DFT results

Cs2PdI4Br2 (space group Imm2) | r2SCAN+rVV10 | unit cell volume 678.6 Å³ | number of atoms in the cell 18
LaScPt2Zn (space group F222) | PBEsol+U | unit cell volume (Z = 4) 405.1 Å³
Mg3CrO6 (space group R3) | LDA+U | cell volume V (hexagonal axes) 287.9 Å³ | number of formula units Z 3
HFeO2 (space group C2/c) | DFT-PBEsol | cell volume (16 atoms) 136.9 Å³
MgZn3W4O16 (space group C2) | DFT-PBEsol | unit cell volume 526.2 Å³ | number of formula units Z 2
CsFeS2 (space group I-42d) | DFT-PBE | unit cell volume (16 atoms) 460.0 Å³
PtB (space group P63/mmc) | LAK | unit cell volume (4 atoms) 44.95 Å³
cubic BaTiO3 | PET-OMat-S (machine-learned potential) | unit-cell volume (Z = 1) 65.62 Å³
Ag4TeSeS6 (space group P1) | GAM | unit-cell volume 316.8 Å³ | number of atoms in the cell 12
Hg5Te4S (space group R3m) | r2SCAN+rVV10 | unit cell volume (hexagonal axes) 984.9 Å³ | number of formula units Z 3
W3Mo3Co4Be2C2 (space group F-43m) | DFT-r2SCAN | volume of the unit cell 1306 Å³ | number of formula units Z 8
Ba2CuNiGe6 (space group Amm2) | AM05 | cell volume V 406.4 Å³ | number of atoms in the cell 20
orthorhombic perovskite CaCoO3 (space group Pnma) | DFT-r2SCAN | cell volume 210.6 Å³ | number of formula units Z 4
Hf4ZrS9Se (space group P3m1) | r2SCAN+D3(BJ) | unit cell volume 338.5 Å³ | number of atoms in the cell 15
1T-PtSe2 (space group P-3m1) | PBE+D3(BJ) | volume of the conventional unit cell (Z = 1) 59.25 Å³ | volume per atom 19.75 Å³
HB3O5 (space group Pc) | DFT-PBE | cell volume V (Z = 2) 130.1 Å³ | volume per atom 7.230 Å³
BaHfSb2 (space group R-3m) | r2SCAN+rVV10 | unit cell volume (hexagonal axes) 381.8 Å³ | number of formula units Z 3
GaAl2P3 (space group I-4m2) | PET-OMAD-S (machine-learned potential) | conventional cell volume (Z = 2) 244.2 Å³ | volume per atom 20.35 Å³
La7PtCl12 (space group R-3) | r2SCAN+rVV10 | unit cell volume (hexagonal axes) 1914 Å³ | number of atoms in the cell 60
Ti2TaSi4Ge2 (space group C2) | DFT-HSE06 | unit cell volume (Z = 2) 262.4 Å³ | volume per atom 14.58 Å³
Rb2In4O7 (space group P-31m) | DFT-r2SCAN | cell volume V (Z = 1) 203.6 Å³
Fe4Si (space group I4/m) | DFT-r2SCAN | cell volume 115.9 Å³ | number of atoms in the cell 10
Ca2BiBr (space group R-3m) | SOGGA11 | cell volume V (hexagonal axes) 448.9 Å³ | number of formula units Z 3 | volume per atom 37.41 Å³
CsCuCrF6 (space group Imma) | r2SCAN+U | unit cell volume 551.5 Å³ | number of formula units Z 4